Calculated properties

formula	symmetry	system	theory	remark	result
triclinic Cu1 O7 Rb4 Si2	P-1	-	r2SCAN shifted to the HSE06 gap	-	refractive index at long wavelengths 1.57; electronic permittivity 2.47; refractive index at 589 nm 1.59; birefringence at long wavelengths 0.081; birefringence at 589 nm 0.094; Abbe number 47
hexagonal Ge6 Mn6 Sc1	P6/mmm	-	r2SCAN	-	rms displacement along one axis at 298 K (Sc) 0.077 Å; rms displacement along one axis at 298 K (Mn) 0.062 Å; rms displacement along one axis at 298 K (Ge) 0.072 Å
VPdPt	Pmmm	1 + 1 superlattice	vdW-DF3-opt2	-	volume 14.3 Å³ per atom
BaGeSi3O9	P-6c2	-	r2SCAN	-	largest coupling of a longitudinal thickness vibration 0.0 %; largest longitudinal piezoelectric strain coefficient 0.4 pC/N; largest longitudinal piezoelectric stress coefficient 0.06 C/m²; largest transverse coefficient e31,f of a clamped film 0.08 C/m²; largest longitudinal piezoelectric voltage coefficient 6.2 mV m/N; largest harvesting figure e31,f²/ε 0.1 GPa
monoclinic ordered CdSe0.25Te0.75	Pm	-0.5% biaxial strain in the (001) plane	PBEsol	-	lowest optical phonon at the zone centre (negative if imaginary) 25.89 cm⁻¹
tetragonal Mg1 Sn1 Zr1	P4/nmm	-	r2SCAN	-	volume 22.2 Å³ per atom
K3ReH6	Fm-3m	-	MACE-MPA-0 (machine-learned potential)	-	volume 15.3 Å³ per atom
tetragonal In4 Sc5 Tl1	P4/mmm	-	r2SCAN	-	energy of formation -0.50 eV per atom
amorphous Si50Sr28Al22 oxynitride with 23% N	-	-	r2SCAN	a learned potential made the glass	static dielectric constant 9.191
hexagonal Au1 Hf4 N2 S1	P-6m2	-	r2SCAN	-	states at the Fermi level 0.31 per eV per atom
cubic Mn2 W1	Fd-3m	-	SevenNet-l3i5 (machine-learned potential)	-	bulk modulus 224 GPa
CuGa2AsS2	I-4m2	+2% uniaxial strain along [100], other dimensions held	PBEsol	without LO-TO splitting	top optical phonon 335 cm⁻¹